According to DFT (r2SCAN), Al5Ni6Ti (space group Immm) (remark: metallic, and in good metals electrons carry most of the heat) has a K/G of 2.21, a longitudinal sound velocity of 6.78 km/s, a shear-wave speed cs of 3.60 km/s, a Debye velocity of 4.03 km/s, a θ_Debye of 523 K and a κL,min of 1.5 W/(m K). According to r2SCAN+rVV10, ReNClF5 (space group P21/m) has a K/G of 2.04, a longitudinal sound velocity of 2.44 km/s, a shear-wave speed cs of 1.33 km/s, a Debye velocity of 1.48 km/s, a θ_Debye of 177 K and a κL,min of 0.46 W/(m K). At the DFT (r2SCAN) level, Ho3Ni6Si2 (space group Im-3m) (remark: metallic, and in good metals electrons carry most of the heat) shows a K/G of 1.73, a longitudinal sound velocity of 5.06 km/s, a shear-wave speed cs of 2.89 km/s, a Debye velocity of 3.21 km/s, a θ_Debye of 389 K and a κL,min of 1.0 W/(m K). According to DFT (r2SCAN), Mn4LaSi2 (space group P42/mnm) (remark: metallic, and in good metals electrons carry most of the heat) has a K/G of 1.26, a longitudinal sound velocity of 5.40 km/s, a shear-wave speed cs of 3.36 km/s, a Debye velocity of 3.70 km/s, a θ_Debye of 425 K and a κL,min of 1.0 W/(m K). At the DFT (r2SCAN) level, In5PdSr (space group P4/mmm) (remark: metallic, and in good metals electrons carry most of the heat) shows a K/G of 1.91, a longitudinal sound velocity of 3.50 km/s, a shear-wave speed cs of 1.94 km/s, a Debye velocity of 2.16 km/s, a θ_Debye of 220 K and a κL,min of 0.48 W/(m K). According to r2SCAN+rVV10, NiGaTe (space group R-3m) (remark: metallic, and in good metals electrons carry most of the heat) has a K/G of 2.32, a longitudinal sound velocity of 3.39 km/s, a shear-wave speed cs of 1.77 km/s, a Debye velocity of 1.98 km/s, a θ_Debye of 220 K and a κL,min of 0.54 W/(m K). At the DFT (r2SCAN) level, AlZnAsS (space group R3m) shows a K/G of 1.85, a longitudinal sound velocity of 5.74 km/s, a shear-wave speed cs of 3.21 km/s, a Debye velocity of 3.58 km/s, a θ_Debye of 384 K and a κL,min of 0.88 W/(m K). According to r2SCAN+rVV10, Bi3La2Ca (space group Immm) (remark: metallic, and in good metals electrons carry most of the heat) has a K/G of 3.03, a longitudinal sound velocity of 3.00 km/s, a shear-wave speed cs of 1.43 km/s, a Debye velocity of 1.61 km/s, a θ_Debye of 146 K and a κL,min of 0.30 W/(m K). At the DFT (r2SCAN) level, Ca6HfS8 (space group Fm-3m) shows a K/G of 1.46, a longitudinal sound velocity of 5.83 km/s, a shear-wave speed cs of 3.49 km/s, a Debye velocity of 3.86 km/s, a θ_Debye of 398 K and a κL,min of 0.85 W/(m K). According to DFT (r2SCAN), PrZnSbO (space group P4/nmm) has a K/G of 2.47, a longitudinal sound velocity of 3.95 km/s, a shear-wave speed cs of 2.02 km/s, a Debye velocity of 2.27 km/s, a θ_Debye of 244 K and a κL,min of 0.58 W/(m K). According to DFT (r2SCAN), SrB4S7 (space group Pmn21) has a K/G of 1.30, a longitudinal sound velocity of 6.86 km/s, a shear-wave speed cs of 4.23 km/s, a Debye velocity of 4.66 km/s, a θ_Debye of 549 K and a κL,min of 1.3 W/(m K). According to r2SCAN+rVV10, Ba3SnP4 (space group Pnma) has a K/G of 1.63, a longitudinal sound velocity of 3.91 km/s, a shear-wave speed cs of 2.27 km/s, a Debye velocity of 2.52 km/s, a θ_Debye of 243 K and a κL,min of 0.49 W/(m K). According to DFT (r2SCAN), Au3IrHf2 (space group P4mm) (remark: metallic, and in good metals electrons carry most of the heat) has a K/G of 4.14, a longitudinal sound velocity of 3.72 km/s, a shear-wave speed cs of 1.59 km/s, a Debye velocity of 1.80 km/s, a θ_Debye of 205 K and a κL,min of 0.56 W/(m K). According to DFT (r2SCAN), Al3CrHf3Ge2 (space group P-62m) (remark: metallic, and in good metals electrons carry most of the heat) has a K/G of 1.86, a longitudinal sound velocity of 5.04 km/s, a shear-wave speed cs of 2.82 km/s, a Debye velocity of 3.14 km/s, a θ_Debye of 364 K and a κL,min of 0.90 W/(m K). At the DFT (r2SCAN) level, AgSO3 (space group P21/c) shows a K/G of 3.11, a longitudinal sound velocity of 2.36 km/s, a shear-wave speed cs of 1.12 km/s, a Debye velocity of 1.26 km/s, a θ_Debye of 152 K and a κL,min of 0.42 W/(m K). According to r2SCAN+U, NbTi2O6 (space group P-31m) has a K/G of 1.83, a longitudinal sound velocity of 9.21 km/s, a shear-wave speed cs of 5.18 km/s, a Debye velocity of 5.76 km/s, a θ_Debye of 779 K and a κL,min of 2.2 W/(m K).